DFT results

melt-quenched amorphous Ge–Sb–Te–S (34 at.% Ge, 20 at.% Sb, 30 at.% Te and 16 at.% S) / r2SCAN with HSE06's shift (remark: a learned potential made the glass; this method failed a lab check: Tauc gap, between like materials) / theoretical Tauc gap 0.397 eV
melt-quenched amorphous Si–Sb–Te (13 at.% Si, 56 at.% Sb and 31 at.% Te) / r2SCAN with HSE06's shift (remark: a learned potential made the glass; this method failed a lab check: Tauc gap, between like materials) / theoretical Tauc gap 0.440 eV
melt-quenched amorphous HfScSrOx (Hf:Sc:Sr = 51:30:19) / r2SCAN with HSE06's shift (remark: a learned potential made the glass) / theoretical Tauc gap 5.422 eV / refractive index at 633 nm 2.012
melt-quenched amorphous Ge–Te–Se (32 at.% Ge, 47 at.% Te and 21 at.% Se) / r2SCAN with HSE06's shift (remark: a learned potential made the glass; this method failed a lab check: Tauc gap, between like materials) / theoretical Tauc gap 0.602 eV
melt-quenched amorphous Hf-Si-O-N (cation ratio Hf:Si = 71:29, N/(N+O) = 0.43) / r2SCAN with HSE06's shift (remark: a learned potential made the glass) / theoretical Tauc gap 3.839 eV / refractive index at 633 nm 2.230
melt-quenched amorphous AlBLiSiOx (Al:B:Li:Si = 69:21:5:5) / r2SCAN with HSE06's shift (remark: a learned potential made the glass) / theoretical Tauc gap 5.981 eV / refractive index at 633 nm 1.623
amorphous Ge15Sb7As5Se73 / r2SCAN with HSE06's shift (remark: a learned potential made the glass; this method failed a lab check: Tauc gap, between like materials) / theoretical Tauc gap 1.581 eV
amorphous Si63Y37 oxynitride with 27% N / r2SCAN with HSE06's shift (remark: a learned potential made the glass) / theoretical Tauc gap 4.93 eV / refractive index at 633 nm 1.838